{"formula": "Tl3Sc2CrTe6", "sg": "C2/m", "xc": "r2SCAN+rVV10", "quadrupole coupling size (Cr) [MHz]": 1.70, "highest NQR line (Cr) [MHz]": 0.904}
{"formula": "TiVAl6", "sg": "P4/mmm", "xc": "r2SCAN", "quadrupole coupling size (V) [MHz]": 5.41, "highest NQR line (V) [MHz]": 1.16}
{"formula": "Ba2ZnZrS5", "sg": "Cmc21", "xc": "r2SCAN+rVV10", "quadrupole coupling size (Zr) [MHz]": 28.5, "highest NQR line (Zr) [MHz]": 8.14}
{"formula": "La2Ir5AlB2", "sg": "P4/mbm", "xc": "r2SCAN", "quadrupole coupling size (Al) [MHz]": 6.43, "highest NQR line (Al) [MHz]": 1.93}
{"formula": "K3LiMo2O8", "sg": "P-3m1", "xc": "r2SCAN", "quadrupole coupling size (Mo) [MHz]": 2.91, "highest NQR line (Mo) [MHz]": 0.872}
{"formula": "Co2Ni2Pt", "sg": "C2/m", "xc": "r2SCAN", "quadrupole coupling size (Ni) [MHz]": 2.05, "highest NQR line (Ni) [MHz]": 1.07}
{"formula": "BaCu4Ge2", "sg": "Cmmm", "xc": "r2SCAN", "quadrupole coupling size (Ge) [MHz]": 26.6, "highest NQR line (Ge) [MHz]": 4.30}
{"formula": "RbKBa2Br6", "sg": "R3", "xc": "r2SCAN+rVV10", "quadrupole coupling size (K) [MHz]": 0.820, "highest NQR line (K) [MHz]": 0.410}
{"formula": "Hf2V3Fe", "sg": "P63/mmc", "xc": "r2SCAN", "quadrupole coupling size (V) [MHz]": 1.60, "highest NQR line (V) [MHz]": 0.340, "field gradient Vzz (Fe) [×10²¹ V/m²]": 0.47, "field gradient's asymmetry (Fe)": 0.55}
{"formula": "ZrNiRu2B", "sg": "P4/mmm", "xc": "r2SCAN", "quadrupole coupling size (Ni) [MHz]": 7.10, "highest NQR line (Ni) [MHz]": 3.55, "field gradient Vzz (Ru) [×10²¹ V/m²]": 8.86, "field gradient's asymmetry (Ru)": 0.73, "quadrupole coupling size (Ru) [MHz]": 98.6, "highest NQR line (Ru) [MHz]": 27.3}
{"formula": "VGa", "sg": "P4/mmm", "xc": "r2SCAN", "quadrupole coupling size (Ga) [MHz]": 28.4, "highest NQR line (Ga) [MHz]": 14.2}
{"formula": "RbLiHg2Cl6", "sg": "R-3", "xc": "r2SCAN+rVV10", "quadrupole coupling size (Li) [MHz]": 0.0095, "highest NQR line (Li) [MHz]": 0.0048, "field gradient Vzz (Cl) [×10²¹ V/m²]": -6.90, "field gradient's asymmetry (Cl)": 0.49, "quadrupole coupling size (Cl) [MHz]": 13.6, "highest NQR line (Cl) [MHz]": 7.09}
{"formula": "BaCoGa2", "sg": "Cmcm", "xc": "r2SCAN", "quadrupole coupling size (Co) [MHz]": 24.7, "highest NQR line (Co) [MHz]": 5.04, "field gradient Vzz (Ga) [×10²¹ V/m²]": 6.39, "field gradient's asymmetry (Ga)": 0.50, "quadrupole coupling size (Ga) [MHz]": 26.4, "highest NQR line (Ga) [MHz]": 13.8}
{"formula": "rubidium hydroxide (RbOH)", "sg": "Cmc21", "xc": "r2SCAN", "quadrupole coupling size (O) [MHz]": 7.59, "highest NQR line (O) [MHz]": 2.28, "field gradient Vzz (H) [×10²¹ V/m²]": 3.98, "field gradient's asymmetry (H)": 0.00, "quadrupole coupling size (H) [MHz]": 0.275, "highest NQR line (H) [MHz]": 0.206}
{"formula": "LiUBrF4", "sg": "C2/m", "xc": "r2SCAN+U", "quadrupole coupling size (Br) [MHz]": 68.6, "highest NQR line (Br) [MHz]": 39.2}
{"formula": "K3La3HfTe8", "sg": "R-3m", "xc": "r2SCAN+rVV10", "quadrupole coupling size (La) [MHz]": 17.0, "highest NQR line (La) [MHz]": 3.64, "field gradient Vzz (Hf) [×10²¹ V/m²]": -1.99, "field gradient's asymmetry (Hf)": 0.00, "quadrupole coupling size (Hf) [MHz]": 162, "highest NQR line (Hf) [MHz]": 34.7}
{"formula": "Ba3Sr2Ca2In4", "sg": "P-3m1", "xc": "r2SCAN", "quadrupole coupling size (Ca) [MHz]": 0.200, "highest NQR line (Ca) [MHz]": 0.043}
{"formula": "CaPdGaSn", "sg": "R3m", "xc": "r2SCAN", "quadrupole coupling size (Pd) [MHz]": 57.0, "highest NQR line (Pd) [MHz]": 17.1, "field gradient Vzz (Ga) [×10²¹ V/m²]": 10.0, "field gradient's asymmetry (Ga)": 0.00, "quadrupole coupling size (Ga) [MHz]": 41.5, "highest NQR line (Ga) [MHz]": 20.7}
{"formula": "Rb2B2Se7", "sg": "C2/c", "xc": "r2SCAN+rVV10", "quadrupole coupling size (B) [MHz]": 0.231, "highest NQR line (B) [MHz]": 0.128}
{"formula": "Ba2ZnP2", "sg": "Ibam", "xc": "r2SCAN+rVV10", "quadrupole coupling size (Zn) [MHz]": 0.100, "highest NQR line (Zn) [MHz]": 0.029, "field gradient Vzz (P) [×10²¹ V/m²]": -3.34, "field gradient's asymmetry (P)": 0.23}
{"formula": "Ba3InTi2O9", "sg": "P-3m1", "xc": "r2SCAN", "quadrupole coupling size (Ti) [MHz]": 2.93, "highest NQR line (Ti) [MHz]": 0.629}
{"formula": "ordered GaSb0.5P0.5", "sg": "P-4m2", "xc": "r2SCAN+rVV10", "quadrupole coupling size (Sb) [MHz]": 61.3, "highest NQR line (Sb) [MHz]": 18.4, "field gradient Vzz (P) [×10²¹ V/m²]": -1.44, "field gradient's asymmetry (P)": 0.00}
{"formula": "HfCrB2", "sg": "Amm2", "xc": "r2SCAN", "quadrupole coupling size (Cr) [MHz]": 9.73, "highest NQR line (Cr) [MHz]": 4.96}
{"formula": "CaIrPdGe2", "sg": "I-4m2", "xc": "r2SCAN", "quadrupole coupling size (Pd) [MHz]": 42.6, "highest NQR line (Pd) [MHz]": 12.8, "field gradient Vzz (Ge) [×10²¹ V/m²]": -4.86, "field gradient's asymmetry (Ge)": 0.35, "quadrupole coupling size (Ge) [MHz]": 23.0, "highest NQR line (Ge) [MHz]": 3.80}
{"formula": "CuMnTe2", "sg": "P-4m2", "xc": "r2SCAN+rVV10", "quadrupole coupling size (Mn) [MHz]": 4.58, "highest NQR line (Mn) [MHz]": 1.37, "field gradient Vzz (Te) [×10²¹ V/m²]": -1.13, "field gradient's asymmetry (Te)": 0.56}
{"formula": "BaYAgTe2S", "sg": "Cmcm", "xc": "r2SCAN+rVV10", "quadrupole coupling size (S) [MHz]": 6.99, "highest NQR line (S) [MHz]": 3.65}
{"formula": "CaRu2B2", "sg": "I4/mmm", "xc": "r2SCAN", "quadrupole coupling size (Ru) [MHz]": 188, "highest NQR line (Ru) [MHz]": 56.5, "field gradient Vzz (B) [×10²¹ V/m²]": 1.90, "field gradient's asymmetry (B)": 0.00, "quadrupole coupling size (B) [MHz]": 1.87, "highest NQR line (B) [MHz]": 0.935}
{"formula": "Sc2AuAl", "sg": "P4/mmm", "xc": "r2SCAN", "quadrupole coupling size (Al) [MHz]": 4.59, "highest NQR line (Al) [MHz]": 1.38}
{"formula": "MgNiZn11", "sg": "C2/m", "xc": "r2SCAN", "quadrupole coupling size (Ni) [MHz]": 2.50, "highest NQR line (Ni) [MHz]": 1.41}
{"formula": "CaLa2MgCo", "sg": "P4/mmm", "xc": "r2SCAN", "quadrupole coupling size (La) [MHz]": 30.3, "highest NQR line (La) [MHz]": 6.15, "field gradient Vzz (Mg) [×10²¹ V/m²]": -3.12, "field gradient's asymmetry (Mg)": 0.00, "quadrupole coupling size (Mg) [MHz]": 15.0, "highest NQR line (Mg) [MHz]": 4.50}
{"formula": "aluminum rubidium sulfate (RbAl(SO4)2)", "sg": "C2/m", "xc": "r2SCAN", "quadrupole coupling size (Al) [MHz]": 1.62, "highest NQR line (Al) [MHz]": 0.479, "field gradient Vzz (S) [×10²¹ V/m²]": -3.07, "field gradient's asymmetry (S)": 0.28, "quadrupole coupling size (S) [MHz]": 5.15, "highest NQR line (S) [MHz]": 2.61}
{"formula": "EuH2SiO4", "sg": "I-42d", "xc": "r2SCAN", "quadrupole coupling size (H) [MHz]": 0.024, "highest NQR line (H) [MHz]": 0.020, "field gradient Vzz (Si) [×10²¹ V/m²]": -0.116, "field gradient's asymmetry (Si)": 0.00, "field gradient Vzz (O) [×10²¹ V/m²]": -5.17, "field gradient's asymmetry (O)": 0.95}